Calculated properties

[DFT-r2SCAN] Hf6CN5 (C2/m): cell volume V (Z = 2) = 282.0 Å³
[r²SCAN+U] VNiCuO4 (Cmcm): unit cell volume = 300.4 Å³, number of formula units Z = 4
[r²SCAN-L] Ag2NbZr3 (P4/mmm): cell volume V = 122.7 Å³, number of formula units Z = 1, volume per atom = 20.46 Å³
[rVV10] ThOI2 (R3m): conventional cell volume (hexagonal axes, 12 atoms) = 352.0 Å³, volume per atom = 29.33 Å³